Calculated properties

Within r2SCAN+rVV10, NaSnCl3 (Pnma) is found to have a volume of 25.5 Å³ per atom.